Computed values

[HSE06] intermetallic PdPtAgGa in I4/mmm: near-Fermi-level density of states (DOS, window half-width ≈ 0.4 eV) = 0.214 states/eV per atom, highest Gamma-point phonon wavenumber of the calculated cell = 225.0 cm^-1, excess enthalpy over a mechanical mixture of P4/mmm Pt2AgGa and P4/mmm Pd2AgGa = -9.685 meV per atom
[SOGGA11] intermetallic MgSc3Ru6Ni2 in R3m, fixed YSc3Ru6Ni2 cell: near-Fermi-level density of states (DOS, window half-width ≈ 0.4 eV) = 0.945 states/eV per atom
[r²SCAN] intermetallic Ba7CaCd2 in P1: near-Fermi-level density of states (DOS, window half-width ≈ 0.4 eV) = 1.189 states/eV per atom, highest Gamma-point phonon wavenumber of the calculated cell = 119.5 cm^-1, excess enthalpy over a mechanical mixture of I4/m Ca4Cd and I4/m Ba4Cd = 9.237 meV per atom
[WC] Ba8SbAs3 in Amm2: near-Fermi-level density of states (DOS, window half-width ≈ 0.4 eV) = 0.594 states/eV per atom